Calculated properties

Within DFT (PBE), 3C-silicon carbide is found to have a unit-cell volume of 84.40 Å³, a number of atoms in the cell of 8 and a volume per atom of 10.55 Å³.
Within SOGGA, MgInAsSe (R3m) is found to have a unit cell volume (hexagonal axes) of 326.6 Å³, a number of formula units Z of 3 and a volume per atom of 27.22 Å³.
Ba$_2$Mg$_2$SeS$_3$ (Pmm2) was studied in PET-OMat-S+D3(BJ) (machine-learned potential), where its unit cell volume (8 atoms) equals 205.7 Å³.
TiW$_3$N$_4$ (C2) was studied in DFT (r2SCAN), where its cell volume equals 159.5 Å³ and its number of formula units Z equals 2.
ReAlSi (C2/m) was studied in r2SCAN+rVV10, where its unit cell volume equals 160.9 Å³ and its number of formula units Z equals 4.
Within r2SCAN+U, Ag$_3$Ni$_2$F$_7$ (P$\bar{1}$) is found to have a unit cell volume of 168.8 Å³ and a number of atoms in the cell of 12.
Within DFT (r2SCAN), NiTeO (P4/nmm) is found to have a unit cell volume of 106.9 Å³ and a number of formula units Z of 2.
Within DFT (r2SCAN), La$_2$Cu (C2/m) is found to have a volume of the unit cell (Z = 4) of 349.2 Å³ and a volume per atom of 29.10 Å³.
β-Li3N (P63/mmc) was studied in MACE-MPA-0 (machine-learned potential), where its unit cell volume equals 68.49 Å³ and its number of atoms in the cell equals 8.
Cr$_6$CdGe (Pm$\bar{3}$) was studied in PET-OMat-S (machine-learned potential), where its cell volume (Z = 1) equals 103.4 Å³ and its volume per atom equals 12.93 Å³.
Within DFT (r2SCAN), BaSr$_2$CaAg (P4/mmm) is found to have a conventional cell volume (Z = 1) of 241.1 Å³.
Hf2TaSe6 (R-3) was studied in r2SCAN+D3(BJ), where its unit cell volume (hexagonal axes) equals 644.3 Å³ and its number of formula units Z equals 3.
Within DFT (r2SCAN), niobium dioxyfluoride (P6/mmm) is found to have a cell volume V (Z = 3) of 198.7 Å³.
Bi$_2$S$_2$Te (C2/m) was studied in DFT-LDA, where its volume of the conventional unit cell equals 270.8 Å³ and its number of atoms in the cell equals 10.
Ti$_2$V$_2$Si$_4$As$_3$P (I4mm) was studied in DFT (r2SCAN), where its cell volume V equals 353.2 Å³ and its number of formula units Z equals 2.
Sc5Te4Se4 (P2/m) was studied in r2SCAN+rVV10, where its unit cell volume (Z = 1) equals 353.7 Å³.